| crystal | space group | functional | remark | result |
|---|---|---|---|---|
| CdIn2Se4 | P-42m | r2SCAN+rVV10 | - | highest hole effective mass in any crystal direction 1.24 m_0; splitting between the top two valence bands at the VBM 0.31 eV; minimum interband spacing to the next-higher band over near-edge electron states 1.34 eV; minimum splitting between the top two valence bands near the VBM 0.00 eV; energy of the lowest opposite-spin conduction state above the conduction band minimum 0.00 eV; depth of the highest opposite-spin valence state below the valence band maximum 0.00 eV |
| trigonal CaMg$_5$Sb$_2$As$_2$ | P-3m1 | r2SCAN+rVV10 | - | highest hole effective mass in any crystal direction 8.60 m_0; minimum interband spacing to the next-higher band over near-edge electron states 0.23 eV; electron DOS effective mass m*$_{DOS}$ (limited) 1.58 m_0 |
| monoclinic CaSbS$_2$I | C2/m | r²SCAN | - | highest hole effective mass in any crystal direction 2.97 m_0; splitting between the top two valence bands at the VBM 0.18 eV; minimum interband spacing to the next-higher band over near-edge electron states 0.75 eV; minimum splitting between the top two valence bands near the VBM 0.04 eV; mean intralayer effective mass of holes with the r²SCAN functional 1.10 m_0 |
| monoclinic NbOI$_2$ | C2 | r2SCAN+rVV10 | - | highest hole effective mass in any crystal direction 30.05 m_0; valence-band DOS effective mass 4.99 m_0; splitting between the top two valence bands at the VBM 0.22 eV; minimum splitting between the top two valence bands near the VBM 0.09 eV |
| NbSeS3 | P-1 | r2SCAN+rVV10 | - | highest hole effective mass in any crystal direction 8.30 m_0; splitting between the top two valence bands at the VBM 1.54 eV; minimum interband spacing to the next-higher band over near-edge electron states 0.43 eV; smallest direct gap between the top two valence bands near the band edge 1.01 eV |
| tetragonal ordered Ge$_{0.5}$Si$_{0.5}$O$_2$ | P-42$_1$m | r²SCAN | - | highest hole effective mass in any crystal direction 10.73 m_0; splitting between the top two valence bands at the VBM 0.00 eV; minimum interband spacing to the next-higher band over near-edge electron states 1.87 eV; minimum splitting between the top two valence bands near the VBM 0.00 eV; energy of the lowest opposite-spin conduction state above the conduction band minimum 0.00 eV; depth of the highest opposite-spin valence state below the valence band maximum 0.00 eV |
| monoclinic AgP$_8$I | Pc | r²SCAN | or more | highest hole effective mass in any crystal direction 50 m_0 |
| orthorhombic K$_2$Cu$_2$SnTe$_4$ | Fmm2 | r2SCAN+rVV10 | - | highest hole effective mass in any crystal direction 1.97 m_0; splitting between the top two valence bands at the VBM 0.57 eV; minimum interband spacing to the next-higher band over near-edge electron states 2.01 eV; minimum splitting between the top two valence bands near the VBM 0.10 eV; conduction-band complexity factor 0.9 |
| rutile GeO$_2$ | - | r²SCAN | - | highest hole effective mass in any crystal direction 1.88 m_0; splitting between the top two valence bands at the VBM 0.82 eV; minimum interband spacing to the next-higher band over near-edge electron states 4.07 eV; minimum splitting between the top two valence bands near the VBM 0.72 eV; energy of the lowest opposite-spin conduction state above the conduction band minimum 0.00 eV; depth of the highest opposite-spin valence state below the valence band maximum 0.00 eV |
| tetragonal AuCl | P4$_2$/ncm | r²SCAN | - | highest hole effective mass in any crystal direction 21.98 m_0; splitting between the top two valence bands at the VBM 0.00 eV; minimum interband spacing to the next-higher band over near-edge electron states 0.54 eV; minimum splitting between the top two valence bands near the VBM 0.00 eV; mean intralayer effective mass of holes with the r²SCAN functional 0.50 m_0 |
| orthorhombic BiSBr | Pnma | r²SCAN | - | highest hole effective mass in any crystal direction 1.97 m_0; splitting between the top two valence bands at the VBM 0.00 eV; minimum interband spacing to the next-higher band over near-edge electron states 0.00 eV; minimum splitting between the top two valence bands near the VBM 0.00 eV; limited conduction-band density-of-states mass m$_d$ from r²SCAN 1.73 m_0 |
| triclinic LuI$_2$Br | P-1 | r2SCAN+rVV10 | - | highest hole effective mass in any crystal direction 3.14 m_0; splitting between the top two valence bands at the VBM 0.09 eV; minimum interband spacing to the next-higher band over near-edge electron states 0.06 eV; minimum splitting between the top two valence bands near the VBM 0.02 eV; larger of the average electron and hole effective masses 1.86 m_0; heavier-to-lighter carrier mean effective mass ratio 1.29 |